{"formula": "InN", "sg": "F-43m", "xc": "DFT (PBE)", "cell volume V [Å³]": 131.8, "number of atoms in the cell": 8, "volume per atom [Å³]": 16.48}